r²SCAN+U shifted to the HSE06 gap run on Sn₂MnO₆ (P4₂/mnm, No. 136) finished: zero-frequency electronic refractive index = 2.21, clamped-ion dielectric permittivity ε(∞) = 4.87, refractive index n (λ = 589 nm) = 2.31, optical birefringence (λ → ∞) = 0.128, optical anisotropy Δn (589 nm) = 0.132, direct absorption onset at α = 1 μm⁻¹ = 3.38 eV
r²SCAN shifted to the HSE06 gap run on AcBaLiO₃ (Cmcm, No. 63) finished: zero-frequency electronic refractive index = 1.90, clamped-ion dielectric permittivity ε(∞) = 3.62, refractive index n (λ = 589 nm) = 1.94, optical birefringence (λ → ∞) = 0.051, optical anisotropy Δn (589 nm) = 0.054, Abbe coefficient = 36
r2SCAN run on Al₂AgPtLa (P4/nmm, No. 129) finished: worst-axis ρ_0λ = 33.7 ×10⁻¹⁶ Ω m²
r2SCAN run on ordered Hf₀.₅Ti₀.₅Ag (P4mm, No. 99) finished: density of states at the Fermi level with spin-orbit coupling = 0.57 per eV per atom